DFT results

Calculations on TaMo3 (P4/nmm) with r²SCAN yield a plasma frequency of 6.46 eV, a rms Fermi velocity of 8.36 ×10⁵ m/s, a resistivity times mean free path of 10.4 ×10⁻¹⁶ Ω m², a lowest plasma frequency of 6.01 eV, a highest plasma frequency of 6.67 eV and a resistivity times mean free path along best axis of 9.82 ×10⁻¹⁶ Ω m².
With r²SCAN, we obtain for Hf6ZrTi (Amm2) a plasma frequency of 3.79 eV, a rms Fermi velocity of 4.29 ×10⁵ m/s, a resistivity times mean free path of 15.2 ×10⁻¹⁶ Ω m², a lowest plasma frequency of 3.74 eV, a highest plasma frequency of 3.88 eV and a resistivity times mean free path along best axis of 13.4 ×10⁻¹⁶ Ω m².
With r²SCAN, we obtain for Cu4Au2Al (Cmmm) a plasma frequency of 6.45 eV, a rms Fermi velocity of 8.37 ×10⁵ m/s, a resistivity times mean free path of 10.6 ×10⁻¹⁶ Ω m², a lowest plasma frequency of 5.69 eV, a highest plasma frequency of 7.16 eV and a resistivity times mean free path along best axis of 8.97 ×10⁻¹⁶ Ω m².
With r²SCAN, we obtain for ErNi2Si2 (I4/mmm) a plasma frequency of 5.10 eV, a rms Fermi velocity of 4.76 ×10⁵ m/s, a resistivity times mean free path of 10.1 ×10⁻¹⁶ Ω m², a lowest plasma frequency of 4.60 eV, a highest plasma frequency of 5.96 eV and a resistivity times mean free path along best axis of 7.93 ×10⁻¹⁶ Ω m².
Calculations on PaFeAsN (P4/nmm) with r²SCAN yield a plasma frequency of 1.27 eV, a rms Fermi velocity of 2.26 ×10⁵ m/s, a resistivity times mean free path of 79.7 ×10⁻¹⁶ Ω m², a lowest plasma frequency of 0.96 eV, a highest plasma frequency of 1.40 eV and a resistivity times mean free path along best axis of 68.3 ×10⁻¹⁶ Ω m².
With r²SCAN, we obtain for WNi9Si2 (P4/mmm) a plasma frequency of 2.70 eV, a rms Fermi velocity of 2.07 ×10⁵ m/s, a resistivity times mean free path of 15.5 ×10⁻¹⁶ Ω m², a lowest plasma frequency of 1.57 eV, a highest plasma frequency of 3.12 eV and a resistivity times mean free path along best axis of 11.9 ×10⁻¹⁶ Ω m².
With r²SCAN, we obtain for CuAm3GeS7 (P63) a plasma frequency of 0.27 eV, a rms Fermi velocity of 0.46 ×10⁵ m/s, a resistivity times mean free path of 372 ×10⁻¹⁶ Ω m², a lowest plasma frequency of 0.20 eV, a highest plasma frequency of 0.37 eV and a resistivity times mean free path along best axis of 219 ×10⁻¹⁶ Ω m².
With r²SCAN, we obtain for Ti6Sb2N (P-3m1) a plasma frequency of 2.46 eV, a rms Fermi velocity of 1.96 ×10⁵ m/s, a resistivity times mean free path of 17.1 ×10⁻¹⁶ Ω m², a lowest plasma frequency of 2.40 eV, a highest plasma frequency of 2.56 eV and a resistivity times mean free path along best axis of 16.5 ×10⁻¹⁶ Ω m².
With r²SCAN, we obtain for ScCo2Ga3 (P6/mmm) a plasma frequency of 2.59 eV, a rms Fermi velocity of 2.37 ×10⁵ m/s, a resistivity times mean free path of 20.4 ×10⁻¹⁶ Ω m², a lowest plasma frequency of 2.22 eV, a highest plasma frequency of 3.20 eV and a resistivity times mean free path along best axis of 16.2 ×10⁻¹⁶ Ω m².
Calculations on Ba3Rh (C2/m) with r2SCAN+rVV10 yield a plasma frequency of 2.35 eV, a rms Fermi velocity of 3.62 ×10⁵ m/s, a lowest plasma frequency of 2.20 eV and a highest plasma frequency of 2.47 eV.
With r²SCAN, we obtain for Ni2Pd4Pt3 (C2/m) a plasma frequency of 4.83 eV, a rms Fermi velocity of 3.80 ×10⁵ m/s, a resistivity times mean free path of 9.63 ×10⁻¹⁶ Ω m², a lowest plasma frequency of 3.96 eV, a highest plasma frequency of 5.33 eV and a resistivity times mean free path along best axis of 8.09 ×10⁻¹⁶ Ω m².
Calculations on Ca3Ag2Zn2Sb4 (P-3m1) with r2SCAN+rVV10 yield a plasma frequency of 1.28 eV, a rms Fermi velocity of 5.38 ×10⁵ m/s, a resistivity times mean free path of 188 ×10⁻¹⁶ Ω m², a lowest plasma frequency of 0.23 eV, a highest plasma frequency of 1.56 eV and a resistivity times mean free path along best axis of 128 ×10⁻¹⁶ Ω m².
With r2SCAN+rVV10, we obtain for HgIn4Te3 (P2/c) a plasma frequency of 2.73 eV, a rms Fermi velocity of 5.17 ×10⁵ m/s, a resistivity times mean free path of 36.7 ×10⁻¹⁶ Ω m², a lowest plasma frequency of 2.60 eV, a highest plasma frequency of 2.88 eV and a resistivity times mean free path along best axis of 34.0 ×10⁻¹⁶ Ω m².
Calculations on Fe3Pd4Cu (P4/mmm) with r²SCAN yield a plasma frequency of 6.36 eV, a rms Fermi velocity of 5.98 ×10⁵ m/s, a resistivity times mean free path of 8.89 ×10⁻¹⁶ Ω m², a lowest plasma frequency of 5.97 eV, a highest plasma frequency of 6.54 eV and a resistivity times mean free path along best axis of 7.50 ×10⁻¹⁶ Ω m².
With r²SCAN, we obtain for Sc10In3Te3 (P-62m) a plasma frequency of 1.46 eV, a rms Fermi velocity of 2.02 ×10⁵ m/s, a resistivity times mean free path of 51.1 ×10⁻¹⁶ Ω m², a lowest plasma frequency of 1.25 eV, a highest plasma frequency of 1.80 eV and a resistivity times mean free path along best axis of 34.6 ×10⁻¹⁶ Ω m².
Calculations on NiBe (Pm-3m) with r²SCAN yield a plasma frequency of 6.59 eV, a rms Fermi velocity of 4.91 ×10⁵ m/s and a resistivity times mean free path of 7.48 ×10⁻¹⁶ Ω m².